1. SrCoO3 in C2/m: r2SCAN meta-GGA magnetic moment 1.0 μB/formula unit
2. Sc3C4 in I4/m: r2SCAN meta-GGA net moment 0.00 μB/formula unit
3. AlN in Fm-3m: r2SCAN+rVV10 net moment per formula unit 0.00 μB
4. Y4BSe3 in R-3m: r2SCAN meta-GGA (remark: the magnetic order is undecided) net magnetic moment 0.00 μB/formula unit